DFT results

orthorhombic SrIrGe2 (Cmcm)
functional: r2SCAN meta-GGA
reflectance (450 nm): 40 %
reflectance (550 nm): 49 %
reflectance (633 nm): 50 %
reflectance (650 nm): 50 %

monoclinic Ba2BiTaO6
functional: r2SCAN meta-GGA
static dielectric constant: 107.0

Ag2As2Se5 (C2/m)
functional: r2SCAN+rVV10
shear modulus: 11.6 GPa
Young's modulus: 30.5 GPa
Poisson ratio: 0.31
density: 5.52 g/cm³
hydrostatic bulk modulus: 23.1 GPa
universal anisotropy index: 1.8

L-SbOF
functional: r2SCAN+rVV10 and r2SCAN
electron Frohlich coupling: 3.23
electron polaron binding: 169 meV
hole Frohlich coupling: 3.77
hole polaron binding: 196 meV
mean longitudinal polar phonon: 50 meV

tetragonal Ba3Fe2O6 (001) (I4/mmm)
functional: r2SCAN meta-GGA
surface energy: 0.43 J/m2

hexagonal Cu3Ta7O19 (P63/m), O 1s XPS peak
functional: HSE06 hybrid DFT
binding energy from the valence band top: 528.47 eV

orthorhombic HgZn2Te3 (Imm2)
functional: GLLB-SC
hole mass (harmonic mean over directions): 0.140 m_e

orthorhombic Ca3Ag2Al9 (Immm)
functional: r2SCAN meta-GGA
resistivity times mean free path along worst axis: 42.7 ×10⁻¹⁶ Ω m²

monoclinic VAsO4 (P21/c), at 300 K
functional: r2SCAN meta-GGA
frequency below which heat is carried in 100 nm grains (50%): 115 cm-1
frequency below which heat is carried in 100 nm grains (90%): 404 cm-1

orthorhombic Sc2Zn4AlGa3 (C222), on the lattice of Y2Zn4AlGa3
functional: PET-OMat-S (machine-learned potential)
remark: without LO-TO splitting
highest zone-center phonon frequency: 286 cm-1

rhombohedral Sr2PtAlO6 (R-3m)
functional: r2SCAN meta-GGA
site moments (Pt): 0.28 μB

orthorhombic Zn2BeO3 (Imm2)
functional: r2SCAN+rVV10
shear modulus: 64 GPa
Young's modulus: 172 GPa

tetragonal BaHgAsF (P4/nmm), at 1.5 GPa
functional: DFT-LDA
calculated band gap: 0.00 eV

film of fcc Pt(111) on rhombohedral NaRhO2(0001), lattice match 2
functional: r2SCAN+rVV10
remark: this method failed a lab check: work of separation
work of separation: 1.31 J/m²

orthorhombic Sc2RhSn6 (Cmmm)
functional: r2SCAN meta-GGA
interband ε2 (0.5 eV): 75
interband ε2 (0.75 eV): 52
interband ε2 (1 eV): 28
interband ε2 (1.25 eV): 25
interband ε2 (1.5 eV): 25
interband ε2 (2 eV): 23

tetragonal Pr2Ti2O5S2 (I4/mmm), at 300 K
functional: r2SCAN meta-GGA
isochoric heat capacity: 2.14 MJ/(m³ K)
cubic forces at classical thermal displacements percent of harmonic: 15